Computed values

Y₃AlN in Pm-3m
functional: r2SCAN meta-GGA
coefficient of linear expansion at 300 K averaged over the three principal axes: 8.049 ppm/°C
Grüneisen coefficient at a temperature of 300 K: 1.297
isobaric heat capacity at 300 K: 114.90 J/(mol K)
S_298.15: 146.90 J/(mol K)

ordered TaAs₁.₂₅P₀.₇₅ in P1
functional: PET-OMAD-S (machine-learned potential)
coefficient of linear expansion at 300 K averaged over the three principal axes: 6.191 ppm/°C
Grüneisen coefficient at a temperature of 300 K: 1.187
isobaric heat capacity at 300 K: 68.88 J/(mol K)
S_298.15: 84.90 J/(mol K)